Simulation summary

- theta-Al₂O₃: SevenNet-l3i5 (machine-learned potential) cell volume (Z = 4) 192.9 Å³
- CuBiF₆ in P-1, #2: r2SCAN unit cell volume (Z = 2) 198.1 Å³
- Te in Fmmm: vdW-DF-cx unit cell volume (8 atoms) 240.0 Å³
- Ta7Fe6 in R-3m: r2SCAN unit cell volume (hexagonal axes) 578.4 Å³, number of atoms in the cell 39, volume per atom 14.83 Å³